First-principles data

Formula & Symmetry & Theory & Remark & Result \\
\hline
monoclinic NbW$_{2}$S$_{4}$ & C2/m, No. 12 & PET-OMat-S (machine-learned potential) & - & cell volume V 234.8 Å³; number of atoms in the cell 14 \\
α-antimony trioxide & - & revPBE+D3 & - & cell volume V 1352 Å³; number of formula units Z 16 \\
zinc-blende ZnTe & - & PET-OMAD-S (machine-learned potential) & - & cell volume V 224.1 Å³; number of atoms in the cell 8 \\
PbGe2Se3 & Cmcm & HSE06 & - & cell volume V (Z = 4) 598.9 Å³; volume per atom 24.95 Å³ \\
trigonal GaAlNAs & P3m1, No. 156 & PW91 & - & cell volume V 69.38 Å³; number of formula units Z 1 \\
body-centered cubic niobium & - & PET-OMat-S (machine-learned potential) & - & cell volume V 36.58 Å³; number of atoms in the cell 2 \\
monoclinic Ge(TeO$_{3}$)$_{2}$ & P2$_{1}$/c, No. 14 & PBE & - & cell volume V 286.6 Å³; number of atoms in the cell 18 \\
GeNbSi2C3Sn & No. 8 & r²SCAN & - & cell volume V 244.2 Å³; number of atoms in the cell 16 \\
gahnite (zinc aluminate) & - & r²SCAN & - & cell volume V 527.5 Å³; number of atoms in the cell 56; volume per atom 9.420 Å³ \\
RbMnBi & P4/nmm & PET-OMat-S (machine-learned potential) & not the ground state & cell volume V 213.8 Å³; number of formula units Z 2; volume per atom 35.64 Å³ \\
trigonal Y$_{2}$NiSiCl$_{2}$ & P3m1, No. 156 & r2SCAN+rVV10 & - & cell volume V 133.6 Å³; number of formula units Z 1 \\
tetragonal SrGa$_{2}$TiO$_{6}$ & P4/mmm, No. 123 & MACE-MPA-0 (machine-learned potential) & - & cell volume V 112.2 Å³; number of atoms in the cell 10 \\
orthorhombic UCo$_{2}$Si$_{2}$ & Fmmm, No. 69 & PET-OMat-S (machine-learned potential) & - & cell volume V (20 atoms) 288.3 Å³; volume per atom 14.42 Å³ \\
AgCu3O2 & Cmce & CHGNet 0.3.0 (machine-learned potential) & - & cell volume V 345.9 Å³; number of atoms in the cell 24; volume per atom 14.41 Å³ \\
orthorhombic InAl$_{4}$PAs$_{4}$ & Imm2, No. 44 & optB88-vdW & - & cell volume V 482.4 Å³; number of formula units Z 2; volume per atom 24.12 Å³ \\
tetragonal BaCo$_{8}$P$_{4}$ & I4/m, No. 87 & r²SCAN & - & cell volume V (Z = 2) 343.7 Å³ \\